r2SCAN+rVV10 gives C4H5GdN2O7S (P21/c) an E_VBM − E_VBM(opposite spin) of 0.01 eV and an energy separation between the spin-up and spin-down conduction band minima of 0.09 eV.